DFT results

CuCoFeF6 in P4_2nm by r2SCAN+U → effective density of states in the valence band at room temperature 1e+21 per cm³, splitting between the top valence band and the next same-spin band 0.00 eV, energy spacing ΔE between the α- and β-spin valence-band tops 1.03 eV
Fe6OF11 in Amm2 by r2SCAN+U → effective density of states in the valence band at room temperature 7.8e+20 per cm³, splitting between the top valence band and the next same-spin band 0.24 eV, energy spacing ΔE between the α- and β-spin valence-band tops 0.17 eV
Li3CrV4O8 in C2/m by r2SCAN+U → effective density of states in the valence band at room temperature 7.4e+19 per cm³, splitting between the top valence band and the next same-spin band 0.28 eV, energy spacing ΔE between the α- and β-spin valence-band tops 0.14 eV
La2Mn2O7 in Fd-3m by r2SCAN+U → effective density of states in the valence band at room temperature 1.8e+21 per cm³, splitting between the top valence band and the next same-spin band 0.00 eV, energy spacing ΔE between the α- and β-spin valence-band tops 0.11 eV
CrI2·2H2O in C2/m by r2SCAN+U+rVV10 → effective density of states in the valence band at room temperature 2.1e+20 per cm³, splitting between the top valence band and the next same-spin band 1.14 eV, energy spacing ΔE between the α- and β-spin valence-band tops 1.62 eV
C6H6CoN8O4 in C2/c by r2SCAN+rVV10 → effective density of states in the valence band at room temperature 1.4e+21 per cm³, splitting between the top valence band and the next same-spin band 0.00 eV, energy spacing ΔE between the α- and β-spin valence-band tops 0.65 eV
Na2CePmS4 in P2/m by r2SCAN meta-GGA → effective density of states in the valence band at room temperature 1.4e+21 per cm³, splitting between the top valence band and the next same-spin band 1.95 eV, energy spacing ΔE between the α- and β-spin valence-band tops 2.01 eV
C14H18N2Ni2O14 in P-1 by r2SCAN+U+rVV10 → effective density of states in the valence band at room temperature 5.5e+20 per cm³, splitting between the top valence band and the next same-spin band 0.16 eV
NaGdRe4O16·4H2O in P-4n2 by r2SCAN meta-GGA → effective density of states in the valence band at room temperature 1.3e+21 per cm³, splitting between the top valence band and the next same-spin band 0.00 eV, energy spacing ΔE between the α- and β-spin valence-band tops 0.00 eV
Na2PbNpF8 in Pmmm by r2SCAN meta-GGA → effective density of states in the valence band at room temperature 1e+21 per cm³, splitting between the top valence band and the next same-spin band 0.01 eV, energy spacing ΔE between the α- and β-spin valence-band tops 0.29 eV
NbW3(PO4)6 in P1 by r2SCAN+U → effective density of states in the valence band at room temperature 8.3e+20 per cm³, splitting between the top valence band and the next same-spin band 0.00 eV, energy spacing ΔE between the α- and β-spin valence-band tops 2.67 eV
PbCrTcO6 in P312 by r2SCAN meta-GGA → effective density of states in the valence band at room temperature 6.6e+19 per cm³, splitting between the top valence band and the next same-spin band 0.20 eV, energy spacing ΔE between the α- and β-spin valence-band tops 0.13 eV
Fe2TiV3(PO4)6 in P1 by r2SCAN+U → effective density of states in the valence band at room temperature 2.1e+20 per cm³, splitting between the top valence band and the next same-spin band 0.10 eV, energy spacing ΔE between the α- and β-spin valence-band tops 0.64 eV
Na2CdUS4 in P2/m by r2SCAN meta-GGA → effective density of states in the valence band at room temperature 2.9e+20 per cm³, splitting between the top valence band and the next same-spin band 0.39 eV, energy spacing ΔE between the α- and β-spin valence-band tops 1.43 eV
NaCuUSe3 in Cmcm by r2SCAN meta-GGA → effective density of states in the valence band at room temperature 1.4e+20 per cm³, splitting between the top valence band and the next same-spin band 0.02 eV, energy spacing ΔE between the α- and β-spin valence-band tops 0.53 eV
Na2LiMoCl6 in R3 by r2SCAN+U → effective density of states in the valence band at room temperature 1.6e+20 per cm³, splitting between the top valence band and the next same-spin band 0.09 eV, energy spacing ΔE between the α- and β-spin valence-band tops 1.02 eV
Sr2NiCmO6 in Fm-3m by r2SCAN+U → effective density of states in the valence band at room temperature 2.2e+19 per cm³, splitting between the top valence band and the next same-spin band 0.21 eV, energy spacing ΔE between the α- and β-spin valence-band tops 0.53 eV
Ac3CoO6 in Cmc2_1 by r2SCAN+U → effective density of states in the valence band at room temperature 3.1e+20 per cm³, splitting between the top valence band and the next same-spin band 0.00 eV, energy spacing ΔE between the α- and β-spin valence-band tops 0.31 eV
NaNpO2(CO3) in Pmn2_1 by r2SCAN meta-GGA → effective density of states in the valence band at room temperature 7.2e+20 per cm³, splitting between the top valence band and the next same-spin band 0.00 eV, energy spacing ΔE between the α- and β-spin valence-band tops 1.69 eV
Tl2CeYS4 in P2/m by r2SCAN+rVV10 → effective density of states in the valence band at room temperature 1e+21 per cm³, splitting between the top valence band and the next same-spin band 0.99 eV, energy spacing ΔE between the α- and β-spin valence-band tops 1.02 eV
Mg2Mn3O8 in P63mc by r2SCAN+U → effective density of states in the valence band at room temperature 2.3e+20 per cm³, splitting between the top valence band and the next same-spin band 0.00 eV, energy spacing ΔE between the α- and β-spin valence-band tops 0.35 eV
CsPu2Cl5 in Immm by r2SCAN+rVV10 → effective density of states in the valence band at room temperature 6.3e+20 per cm³, splitting between the top valence band and the next same-spin band 0.00 eV
Cs3Ca2NpS6 in C2/m by r2SCAN+rVV10 → effective density of states in the valence band at room temperature 2.4e+20 per cm³, splitting between the top valence band and the next same-spin band 0.06 eV, energy spacing ΔE between the α- and β-spin valence-band tops 0.58 eV
Ca2BiMnO6 in Cmc2_1 by r2SCAN+U → effective density of states in the valence band at room temperature 2.4e+20 per cm³, splitting between the top valence band and the next same-spin band 0.00 eV, energy spacing ΔE between the α- and β-spin valence-band tops 0.34 eV
C12H20MnN6O8S2 in C2/m by r2SCAN+rVV10 → effective density of states in the valence band at room temperature 6.3e+20 per cm³, splitting between the top valence band and the next same-spin band 0.13 eV, energy spacing ΔE between the α- and β-spin valence-band tops 1.27 eV